First-principles data

| Compound | Space group | System | Theory | Remark | Result |
|---|---|---|---|---|---|
| calcite-type indium borate | - | - | an optimally tuned hybrid (PBE-based) | - | tuned share of exact exchange at short range 29.5 %; spread of the Wannier function that it's tuned on 0.96 Å² |
| monoclinic La<sub>2</sub>MgPdO<sub>6</sub> | P2<sub>1</sub>/c, no. 14 | - | r2SCAN | - | density 6.79 g/cm³; energy above competing phases -71 meV/atom; cohesive energy 5.78 eV/atom |
| triclinic K<sub>3</sub>AlAs<sub>2</sub> | P-1, no. 2 | As-site Se, Wyckoff position 2i (0.13, 0.91, 0.54), at the chemical potential limit that most favours the defect | r2SCAN+rVV10 with HSE06 band edges | - | formation energy with Fermi level in mid gap 0.28 eV |
| AgCuCdGeSe4 | I-4 | - | r2SCAN + spin-orbit coupling | The undoped crystal's own electrons and holes change the coefficient by 10 μV/K or more up to 10¹⁸ per cm³ at 300 K, up to 10¹⁹ at 600 K and up to 10²⁰ at 900 K, and the second set's often at heavier doping and lower temperature too. Those values, of which some even have their sign reversed, hang on the gap, and on giving electrons and holes the same relaxation time. r2SCAN usually makes a gap too narrow. HSE06 gives these bands a gap of 0.76 eV | undoped conductivity over relaxation time (a, 300 K) 0.11 ×10¹⁸ per Ω m s; undoped conductivity over relaxation time (a, 600 K) 0.75 ×10¹⁸ per Ω m s; undoped conductivity over relaxation time (a, 900 K) 1.9 ×10¹⁸ per Ω m s; undoped conductivity over relaxation time (c, 300 K) 0.094 ×10¹⁸ per Ω m s; undoped conductivity over relaxation time (c, 600 K) 0.71 ×10¹⁸ per Ω m s; undoped conductivity over relaxation time (c, 900 K) 1.8 ×10¹⁸ per Ω m s |
| La2Zn3Si | Fmmm | - | r2SCAN | - | electrons per atom (filled shells, La 5d) 2.6; band centre from the Fermi level (filled shells, La 5d) -1.93 eV; electrons per atom (filled shells, La 4f) 0.2; band centre from the Fermi level (filled shells, La 4f) -1.46 eV; electrons per atom (filled shells, Zn 3d) 9.9; band centre from the Fermi level (filled shells, Zn 3d) -7.38 eV |
| trigonal Cd<sub>3</sub>HfRh<sub>8</sub> | P3m1, no. 156 | - | r2SCAN+SOC | - | volume 16.1 Å³ per atom |
| rhombohedral NiCo<sub>2</sub>HfO<sub>6</sub> | R3, no. 146 | +1.6% (0001) biaxial strain | HISS | - | net magnetic moment 0.20 μB per atom |
| cubic RuRhZnGe | F-43m, no. 216 | - | r2SCAN | - | interband ε2 (0.5 eV) 20; interband ε2 (0.75 eV) 12; interband ε2 (1 eV) 11; interband ε2 (1.25 eV) 10; interband ε2 (1.5 eV) 10; interband ε2 (2 eV) 15 |
| rhombohedral BaPtZn<sub>2</sub> | R3m, no. 160 | - | r2SCAN | - | states at the Fermi level per eV per atom of its element (Ba 5d) 0.77; states at the Fermi level per eV per atom of its element (Pt 5d) 0.20; states at the Fermi level per eV per atom of its element (Zn 3d) 0.010 |
| La21Co8Sn7C12 | Fm-3m | - | r2SCAN | - | magnetisation 0.042 T; spin polarisation at Fermi level -2 % |
| hexagonal lead telluride | P6<sub>3</sub>/mmc, no. 194 | +2.4% (11-20) biaxial strain | TM | - | energy relative to the unstrained cell 7.394 meV/atom; mean in-plane stress, positive in tension 1.475 GPa |
| RbNbAsO5Cl | P4/nmm | (100) surface, 6.7 Å film | r2SCAN+D3(BJ)-ATM | - | calculated smallest direct gap 3.957 eV |
| K2AgPa2Se6 | C2/c | - | r2SCAN+rVV10 | - | states at Fermi level with spin-orbit coupling 0.67 per eV per atom |
| triclinic C<sub>6</sub>H<sub>2</sub>B<sub>2</sub>Br<sub>2</sub>Se<sub>4</sub> | P-1, no. 2 | keeping the C<sub>6</sub>H<sub>2</sub>B<sub>2</sub>Cl<sub>2</sub>Se<sub>4</sub> lattice | HSE06+D3(BJ) | - | calculated smallest direct gap 3.868 eV |
| triclinic C<sub>16</sub>H<sub>20</sub>CuN<sub>4</sub>O<sub>6</sub> | P-1, no. 2 | - | r2SCAN+rVV10 and HSE06 | has imaginary modes | electronic permittivity 2.77; refractive index 1.66; birefringence 0.314; reflectance below the gap 0.062; electronic polarisability 37.0 Å³ per formula unit; highest polar longitudinal frequency 3770 cm-1 |
| tetragonal Li<sub>2</sub>BaBe<sub>4</sub>O<sub>6</sub> | P4/ncc, no. 130 | - | r2SCAN | - | electron density of states mass 2.6 m_e; effective density of conduction states at 300 K 1e+20 per cm³; distance to the next conduction band 0.00 eV; hole mass 3.3 m_e; hole density of states mass 7.6 m_e; effective density of valence states at 300 K 5.3e+20 per cm³ |
| trigonal CrNiSb<sub>2</sub> | P-3m1, no. 164 | - | r2SCAN | - | mean Bader basin volume (Cr) 13.1 Å³; mean Bader basin volume (Ni) 13.4 Å³; mean Bader basin volume (Sb) 25.2 Å³ |
| film of tetragonal ZnSnAs<sub>2</sub>(101) on hexagonal Si<sub>3</sub>N<sub>4</sub>(11-20) | - | - | r2SCAN+rVV10 with HSE06 band edges | - | valence offset (film less substrate) 2.74 eV; conduction offset (film less substrate) -2.40 eV |
| tetragonal Ba<sub>2</sub>Pd<sub>4</sub>Zn<sub>3</sub>Ga | P-4m2, no. 115 | - | r2SCAN | - | electrons per atom (filled shells, Ba 5p) 6.0; band centre from the Fermi level (filled shells, Ba 5p) -13.52 eV; electrons per atom (filled shells, Pd 4d) 9.6; band centre from the Fermi level (filled shells, Pd 4d) -3.02 eV; electrons per atom (filled shells, Zn 3d) 10; band centre from the Fermi level (filled shells, Zn 3d) -7.31 eV |
| orthorhombic KF·2H<sub>2</sub>O | Pmc2<sub>1</sub>, no. 26 | - | r2SCAN+rVV10 | - | electron mass (along c) 0.56 m_e; electron mass (along a) 0.57 m_e; electron mass (along b) 0.57 m_e |
| orthorhombic Li<sub>5</sub>MnF<sub>8</sub> | Cmmm, no. 65 | - | r2SCAN+U | - | density 2.90 g/cm³; energy above competing phases 50 meV/atom |
| alpha-Eu<sub>2</sub>GeS<sub>4</sub> | - | - | r2SCAN | the magnetic order is undecided | net magnetic moment 2.00 μB per atom |
| cubic Ti<sub>3</sub>Sb | Pm-3n, no. 223 | - | r2SCAN | - | largest atomic moment 0.59 μB; magnetisation 0.42 T; size of the spin polarisation at Fermi level 3 %; lead of parallel spins over the best other order 13.1 meV per magnetic atom |
| cubic rubidium hexafluoronickelate(IV) | Fm-3m, no. 225 | electrons in the conduction band | HSE06 + spin-orbit coupling | - | Seebeck coefficient at 900 K (doping 1e+18 per cm³) -826 μV/K; Seebeck coefficient at 900 K (doping 1e+19 per cm³) -627 μV/K; Seebeck coefficient at 900 K (doping 1e+20 per cm³) -429 μV/K; Seebeck coefficient at 900 K (doping 1e+21 per cm³) -229 μV/K |
| orthorhombic ErGa | Cmcm, no. 63 | - | r2SCAN | - | net moment without 4f moments 0.22 μB per formula unit; magnetisation without 4f moments 0.057 T; spin polarisation at Fermi level percent without 4f moments 35 |
| Ba3Hf2O7 | I4/mmm | - | r2SCAN | - | lattice thermal conductivity in its best direction at 300 K by the Boltzmann equation in r2SCAN 5.12 W/(m K) |
| monoclinic La<sub>2</sub>SiBC | P2<sub>1</sub>/m, no. 11 | - | r2SCAN | - | mean Bader basin volume (La) 22.5 Å³; mean Bader basin volume (Si) 26.3 Å³; mean Bader basin volume (B) 10.9 Å³; mean Bader basin volume (C) 17.2 Å³ |
| P42/mnm SnO2(100) on P42/m PdS(101) | - | - | r2SCAN+rVV10 | - | work of separation 0.85 J/m²; shortest distance across 2.07 Å; interface dipole 0.94 eV |
| amorphous Ti72Ta21Lu7 oxide | - | - | r2SCAN+rVV10 | a learned potential made the glass | mean Born charge (Lu) 4.06 e; mean Born charge (O) -2.63 e; mean Born charge (Ta) 6.56 e; mean Born charge (Ti) 5.18 e |
| monoclinic TiVO<sub>4</sub> | Pm, no. 6 | - | r2SCAN+U | - | effective density of valence states at 300 K 2.6e+20 per cm³; distance to the next valence band of its spin 0.00 eV; distance to the valence top of the other spin 1.54 eV |
| rhombohedral Sr<sub>4</sub>N<sub>2</sub>HBr | R-3m, no. 166 | - | PBEsol | - | lowest optical phonon at the zone centre (negative if imaginary) 43.27 cm⁻¹ |
| monoclinic Rb<sub>8</sub>Fe<sub>2</sub>O<sub>7</sub>(110) slab | P2<sub>1</sub>/c, no. 14 | outermost layer Rb, subsurface Rb, from the bulk band edges | r2SCAN+U | - | surface electron affinity 0.10 eV |